Simulation summary

- TiNbW4N6 in Pmm2, neutral W vacancy (site 1 of 2), 48-atom cell, from the pure elements: r2SCAN+SOC energy of formation -2.01 eV
- ordered Sr0.5Ca0.5MnO3 in Pmc21: r2SCAN+U shifted to the HSE06 gap calculated absorption onset relative to the band gap 0.11 eV, direct absorption onset at α = 10 μm⁻¹ 2.60 eV, linear absorption coefficient (direct transitions, 589 nm) 0.00 per μm, ideal solar conversion efficiency of a 0.5 micron thick PV cell without phonon-assisted absorption 13.6 %
- AgK2O9Sb3 in Pn-3, Sr replacing Ag (Sr_Ag): DFT-HSE06 (+1/0) charge transition level above the VBM 2.86 eV, (+1/0) charge transition level below the CBM 0.05 eV
- RuSrY2 in P4/mmm: DFT-r2SCAN V_zz(Sr) -8.43 ×10²¹ V/m², EFG asymmetry parameter η at the Sr site 0.00, absolute value of eQV_zz/h at the strontium nucleus 62.2 MHz, highest zero-field quadrupole resonance frequency of the Sr nuclei 10.4 MHz, V_zz(Y) -0.37 ×10²¹ V/m², EFG asymmetry parameter η at the Y site 0.00